Calculated properties

Ga$_{6}$N$_{3}$P$_{2}$As in #21; MACE-MPA-0 (machine-learned potential); energy of formation -0.2 eV/atom
Si3B4O12 in C2; r2SCAN+rVV10; energy of formation -2.8 eV/atom
WTa2S2Se4 in Cm; r2SCAN+D3(BJ); energy of formation -1.0 eV/atom
PtZn$_{8}$ in #139; r²SCAN; energy of formation -0.2 eV/atom
Ba3Al2O5Cl2 in I213; r²SCAN; energy of formation -3.2 eV/atom
Hf$_{2}$CO in #123; RPA@PBEsol (remark: doubtful: it includes the strain energy of another functional's geometry); energy of formation -1.7 eV/atom
Ta$_{2}$NbAlB$_{8}$ in #191; r²SCAN; energy of formation -0.5 eV/atom
MnFe$_{3}$Ni$_{4}$ in #139; r²SCAN; energy of formation -0.1 eV/atom
ZrSc$_{3}$Au$_{4}$ in #107; HSE; energy of formation -0.6 eV/atom
TiPtCu in P-6m2; HSE; energy of formation -0.5 eV/atom
Ce(CN$_{2}$)Br in #11; r²SCAN; energy of formation -1.3 eV/atom
Gd$_{3}$As$_{2}$Bi in #164; rMS-RPBEl (remark: doubtful: it includes the strain energy of another functional's geometry); energy of formation -1.3 eV/atom
TiRuAl in #38; SCAN; energy of formation -0.5 eV/atom
TiVNi2Si3Ge in C2/m; N12 (remark: doubtful: it includes the strain energy of another functional's geometry); energy of formation -0.6 eV/atom
YCuPO in P4/nmm; r²SCAN; energy of formation -1.9 eV/atom
La$_{3}$Au$_{3}$Sb$_{4}$ in #220; HSE; energy of formation -1.1 eV/atom
ZnGa$_{2}$Se$_{2}$S$_{2}$ in #35, periodic 1/1 multilayer; PET-OMAD-S (machine-learned potential); energy of formation -0.7 eV/atom
Mg$_{3}$Au$_{2}$Zn in #65; LDA (remark: doubtful: it includes the strain energy of another functional's geometry); energy of formation -0.5 eV/atom
wurtzite aluminium phosphide; r²SCAN; energy of formation -0.7 eV/atom; vs experimental value: AlP (F-43m): formation enthalpy = -166.5 kJ/mol (single crystal, 298 K)
Ta2Ni3PdAu2 in Ibam, Ibam order with 50% unlike pairs; r2SCAN+rVV10 (remark: doubtful: it includes the strain energy of another functional's geometry); energy of formation -0.2 eV/atom
defect chalcopyrite zinc thiogallate in #82; B3LYP; energy of formation -0.9 eV/atom
KHgRu2O8 in P-1; r²SCAN; energy of formation -0.9 eV/atom
Sr$_{4}$SnSi$_{3}$ in #25; r²SCAN; energy of formation -0.6 eV/atom
Ba$_{4}$CuZn$_{4}$ in #137; r2SCAN+rVV10; energy of formation -0.1 eV/atom
γ-cuprous chloride; r²SCAN; energy of formation -0.6 eV/atom; vs experimental value: formation enthalpy = -33 kcal/mol, or -0.716 eV/atom (298 K)
Ti4VSe8 in C2/m; PET-OMat-S (machine-learned potential); energy of formation -1.1 eV/atom
ZnCd$_{2}$SSe$_{2}$ in #156; PET-MAD-S 1.6 (machine-learned potential); energy of formation -0.6 eV/atom
InPS$_{3}$ in #71; r2SCAN+SOC; energy of formation -0.3 eV/atom
Pd6Zn in R-3m; r²SCAN; energy of formation -0.1 eV/atom
Rb2Sr2US6 in C2/m; r2SCAN+rVV10; energy of formation -1.8 eV/atom
Rb$_{3}$CePu$_{2}$S$_{6}$ in #12; r2SCAN+rVV10; energy of formation -2.0 eV/atom
Cs2AuI4 in P4/mmm; r2SCAN+rVV10; energy of formation -1.0 eV/atom